Computed values

formula	symmetry	system	theory	remark	result
tetragonal K2CaP4O12	I-4	-	r2SCAN + SOC	-	valence-band spin splitting 10 meV; conduction-band spin splitting Δ_c 0.00 meV
tetragonal ScHf2Pd3	P4/mmm	-	DFT (r2SCAN)	-	second-order elastic constant C11 146 GPa; second-order elastic constant C12 111 GPa; second-order elastic constant C13 107 GPa; second-order elastic constant C33 164 GPa; second-order elastic constant C44 41.1 GPa; second-order elastic constant C66 44.4 GPa
hexagonal dibarium silicide	P-62m	-	hybrid DFT (HSE06)	-	calculated bandgap energy 0.00 eV
tetragonal HgMgSeTe	P-4m2	-	DFT (r2SCAN)	-	V/N 31.1 Å³/atom
cubic GaAl3N4	P-43m	-	DFT (r2SCAN)	-	electron DOS mass m_de 1.0 m₀; effective conduction band density of states (300 K) 2.6e+19 per cm³; energy of the next conduction band above the lowest one 0.00 eV; effective mass of a hole (m*_h) 1.3 m₀; effective hole mass for density of states calculations 7.9 m₀; effective density of states at the valence band edge at room temperature 5.6e+20 per cm³
Al6As5N	P31m	-	PET-OMAD-S (machine-learned potential)	-	Hill-averaged shear modulus G_H 41.44 GPa; Hill-averaged Young's modulus 105.9 GPa; max. Γ phonon freq. (computed cell) 578.9 1/cm; ΔH_mix relative to AlN (P63mc) and AlAs (P63mc) 88.90 meV per atom; Poisson's ratio (Hill) 0.278; H_V (empirical estimate) 6.258 GPa
Sc3GaAlN5	I4mm	on the lattice of Sc3InAlN5	PET-MAD-S 1.6 (machine-learned potential)	-	minimum optical phonon frequency ω_min at the Γ point (imaginary modes negative) -157.5 1/cm
La2PdSi2	C2/m	-	DFT (r2SCAN)	-	σ_abs/V for a small spherical nanoparticle in water at λ = 400–700 nm 16 μm²/μm³; σ_abs/V for a small spherical nanoparticle in water at λ = 700–1350 nm 5.7 μm²/μm³
triclinic SrV(PO4)2	P-1	-	r2SCAN+U	-	magnetisation μ_0M 0.072 T
LiAc2InS5	Cmc21	-	DFT (r2SCAN)	-	S 3p electron count per atom (filled states) 4.7; band center ε_3p − E_VBM of occupied S states -1.81 eV
Ba4HfRu3O12	R-3m	(10-11) surface, ending in Ba over O, from the bulk band edges	hybrid DFT (HSE06)	-	surface electron affinity χ 2.62 eV
Ca3Tl	Fm-3m	(111) surface, ending in half a plane of Ca over Ca and Tl	DFT (r2SCAN)	-	Ca surface-atom displacement along the outward normal, referenced to the slab center 0.77 angstrom
tetragonal SrNi2Ge2	I4/mmm	-	DFT (r2SCAN)	-	optical dielectric constant (real part, 633 nm) 2.0; imaginary part of the dielectric constant at a wavelength of 633 nm 9.3
orthorhombic FeAsP	Pmn21	-	DFT (r2SCAN)	-	average on-site force constant of Fe 293 N/m; average on-site force constant of As 217 N/m; average on-site force constant of P 230 N/m
tetragonal Ca2AgNi2V3O12	I41/acd	-	r2SCAN+U	-	calculated minimum vertical gap between the valence and conduction bands 2.33 eV
monoclinic La2PdZn	P21/m	neutral V_La center (next to 3 Pd and 4 Zn), 32 atoms per supercell, pure elements as reference	hybrid DFT (HSE06)	doubtful: it includes the strain energy of another functional's geometry	ΔE_f 2.20 eV